DFT results

We ran DFT-r2SCAN on Al9Si8Te8 [R-3m] and found that its conventional cell volume (hexagonal axes) is 2066 Å³ and its number of formula units Z is 3.

When Ag$_4$Au$_5$Al [P4/mmm] is calculated with DFT-r2SCAN, the conventional cell volume (10 atoms) is 171.2 Å³ and the volume per atom is 17.12 Å³.

We ran DFT-r2SCAN on La4O4TeS [Cmmm] and found that its conventional cell volume (Z = 2) is 424.9 Å³.

When Mg$_5$Pd$_3$ [I4/mcm] is calculated with DFT-r2SCAN, the conventional cell volume (32 atoms) is 563.5 Å³.